DFT results

Formula & Symmetry & Method & Result \\
\hline
Ag$_{3}$GeRbS$_{4}$ & P2$_{1}$/m & r²SCAN+rVV10 & n-type DOS effective mass 0.31 m₀; effective density of states in the conduction band at 300 K 4.3e+18 cm⁻³; CB1–CB2 separation 0.58 eV; m$_{h}$* 1.1 m₀; valence-band density-of-states effective mass 3.7 m₀; effective density of states for holes at T = 300 K 1.8e+20 cm⁻³ \\
monoclinic Rb₂KInBr₄ & P2/m, monoclinic & r²SCAN+rVV10 & n-type DOS effective mass 0.69 m₀; effective density of states in the conduction band at 300 K 1.5e+19 cm⁻³; CB1–CB2 separation 0.75 eV; m$_{h}$* 4.2 m₀; valence-band density-of-states effective mass 5.9 m₀; effective density of states for holes at T = 300 K 3.6e+20 cm⁻³ \\
LiNa$_{3}$Pu$_{3}$S$_{8}$ & R$\bar{3}$m & r²SCAN & n-type DOS effective mass 18 m₀; effective density of states in the conduction band at 300 K 1.8e+21 cm⁻³; spacing of the two lowest conduction bands in the spin channel of the CBM 0.00 eV; m$_{h}$* 2.8 m₀; valence-band density-of-states effective mass 2.7 m₀; effective density of states for holes at T = 300 K 1.1e+20 cm⁻³ \\
Cs2AgVSe4 & Fddd & r²SCAN+rVV10 & n-type DOS effective mass 6.9 m₀; effective density of states in the conduction band at 300 K 4.5e+20 cm⁻³; CB1–CB2 separation 0.00 eV; m$_{h}$* 1.5 m₀; valence-band density-of-states effective mass 3.3 m₀; effective density of states for holes at T = 300 K 1.5e+20 cm⁻³ \\
inverse spinel nickel cobaltite & Imma & r²SCAN+U & n-type DOS effective mass 3.9 m₀; effective density of states in the conduction band at 300 K 1.9e+20 cm⁻³; spacing of the two lowest conduction bands in the spin channel of the CBM 0.01 eV; m$_{h}$* 6.1 m₀; valence-band density-of-states effective mass 8.6 m₀; effective density of states for holes at T = 300 K 6.4e+20 cm⁻³ \\
AuLaSe$_{2}$SrTe & Cmcm & r²SCAN+rVV10 & n-type DOS effective mass 1.2 m₀; effective density of states in the conduction band at 300 K 3.4e+19 cm⁻³; CB1–CB2 separation 0.00 eV; m$_{h}$* 0.61 m₀; valence-band density-of-states effective mass 1.2 m₀; effective density of states for holes at T = 300 K 3.4e+19 cm⁻³ \\
KLi2AsS4 & I-42m & r²SCAN & n-type DOS effective mass 0.63 m₀; effective density of states in the conduction band at 300 K 1.3e+19 cm⁻³; CB1–CB2 separation 2.17 eV; m$_{h}$* 2.3 m₀; valence-band density-of-states effective mass 3.9 m₀; effective density of states for holes at T = 300 K 2e+20 cm⁻³ \\
Ba2SnTe2Se2 & P21/m & r²SCAN+rVV10 & n-type DOS effective mass 0.67 m₀; effective density of states in the conduction band at 300 K 1.4e+19 cm⁻³; CB1–CB2 separation 0.24 eV; m$_{h}$* 0.52 m₀; valence-band density-of-states effective mass 0.67 m₀; effective density of states for holes at T = 300 K 1.4e+19 cm⁻³ \\